Calculated properties

BaCa2Bi3 [#189] / linear response in r2SCAN / e-ph coupling parameter λ from the r²SCAN meta-GGA: 0.23